Computed values

cubic Laves phase Rh₂La by LDA -> conventional cell volume 427.9 Å³, number of atoms in the cell 24, volume per atom 17.83 Å³
Ni₅SiB [P4/nbm, #125] by r2SCAN -> conventional cell volume 138.0 Å³, number of atoms in the cell 14, volume per atom 9.860 Å³
CoAuInBi [Pmn2₁, #31] by r2SCAN -> conventional cell volume 164.0 Å³, number of formula units Z 2, volume per atom 20.50 Å³
TiNbN₂ [P-6m2, #187] by PBEsol -> conventional cell volume 40.39 Å³, number of formula units Z 1, volume per atom 10.10 Å³
Mn3Si [Fm-3m] by r2SCAN -> conventional cell volume (16 atoms) 179.8 Å³
PbAs [P-3m1, #164] by optPBE-vdW -> conventional cell volume 126.8 Å³, number of formula units Z 2
In₃AuAs₄ [I-42m, #121] by PET-OMAD-S (machine-learned potential) -> conventional cell volume (Z = 2) 434.2 Å³, volume per atom 27.14 Å³
AgSnSiP₃ [P1, #1] by r2SCAN -> conventional cell volume (6 atoms) 131.6 Å³
In₅Ga₂AsSb₆ [R3m, #160] by PBEsol -> conventional cell volume (hexagonal axes) 1342 Å³, number of formula units Z 3, volume per atom 31.95 Å³
FrTl2Cl3 [I4/mmm] by PBEsol -> conventional cell volume 431.7 Å³, number of atoms in the cell 12
Ca₂PaH₈ [Immm, #71] by r2SCAN -> conventional cell volume 224.2 Å³, number of atoms in the cell 22, volume per atom 10.19 Å³
SnSiO₄ [F-43m, #216] by PET-MAD-S 1.6 (machine-learned potential) -> conventional cell volume 532.1 Å³, number of atoms in the cell 24